Simulation summary

Calculations on Sc3GaN4 (space group Pm-3m) with hybrid DFT (HSE06) yield a computed band-gap energy of 0.64 eV.